Computed values

r2SCAN+rVV10 predicts that GeAsP (P2_1, no. 4) (T/K = 300) has a lattice thermal conductivity (a) of 20 W/(m K), a lattice thermal conductivity (b) of 20 W/(m K) and a lattice thermal conductivity (c) of 4.2 W/(m K).